{"compound": "Sr₂SnBi₄", "space_group": "No. 139", "method": "r²SCAN+rVV10", "tin 5s occupation number per atom": 1.8, "barycentre of the filled part of the Sn 5s band referenced to the Fermi energy [eV]": -6.90, "tin 5p occupation number per atom": 2.6, "barycentre of the filled part of the Sn 5p band referenced to the Fermi energy [eV]": -2.51, "bismuth 6s occupation number per atom": 1.9, "barycentre of the filled part of the Bi 6s band referenced to the Fermi energy [eV]": -10.83}
{"compound": "NaSe₂", "space_group": "No. 122", "method": "r²SCAN+rVV10", "selenium 4p occupation number per atom": 4.4, "band center ε_4p − E_VBM of occupied Se states [eV]": -2.37}
{"compound": "CaLa₁₂In₃", "space_group": "No. 123", "method": "r2SCAN", "lanthanum 5d occupation number per atom": 2.3, "barycentre of the filled part of the La 5d band referenced to the Fermi energy [eV]": -0.94, "lanthanum 4f occupation number per atom": 0.1, "barycentre of the filled part of the La 4f band referenced to the Fermi energy [eV]": -0.67, "indium 5s occupation number per atom": 1.2, "barycentre of the filled part of the In 5s band referenced to the Fermi energy [eV]": -5.14}
{"compound": "Fe-cordierite (Fe₂Al₄Si₅O₁₈)", "method": "r²SCAN+U", "iron 3d occupation number per atom": 6.2, "band center ε_3d − E_VBM of occupied Fe states [eV]": -3.23, "aluminum 3p occupation number per atom": 0.7, "band center ε_3p − E_VBM of occupied Al states [eV]": -5.39, "silicon 3p occupation number per atom": 0.9, "band center ε_3p − E_VBM of occupied Si states [eV]": -5.98}
{"compound": "KRh(SO₄)₂", "space_group": "No. 12", "method": "r2SCAN", "potassium 3p occupation number per atom": 6.0, "band center ε_3p − E_VBM of occupied K states [eV]": -11.85, "rhodium 4d occupation number per atom": 7.3, "band center ε_4d − E_VBM of occupied Rh states [eV]": -2.14, "sulfur 3p occupation number per atom": 1.2, "band center ε_3p − E_VBM of occupied S states [eV]": -7.43}
{"compound": "BaInIrO6", "space_group": "P312", "method": "r2SCAN", "iridium 5d occupation number per atom": 5.8, "barycentre of the filled part of the Ir 5d band referenced to the Fermi energy [eV]": -5.57, "oxygen 2p occupation number per atom": 4.9, "barycentre of the filled part of the O 2p band referenced to the Fermi energy [eV]": -2.75}
{"compound": "AgBiOS", "space_group": "No. 54", "method": "r2SCAN", "silver 4d occupation number per atom": 9.8, "band center ε_4d − E_VBM of occupied Ag states [eV]": -3.69, "bismuth 6s occupation number per atom": 1.8, "band center ε_6s − E_VBM of occupied Bi states [eV]": -9.31, "bismuth 6p occupation number per atom": 1.4, "band center ε_6p − E_VBM of occupied Bi states [eV]": -4.17}
{"compound": "NaTlReF₆", "space_group": "No. 163", "method": "r2SCAN", "thallium 6s occupation number per atom": 1.9, "band center ε_6s − E_VBM of occupied Tl states [eV]": -3.36, "thallium 6p occupation number per atom": 0.3, "band center ε_6p − E_VBM of occupied Tl states [eV]": -5.38, "rhenium 5d occupation number per atom": 4.4, "band center ε_5d − E_VBM of occupied Re states [eV]": -3.40}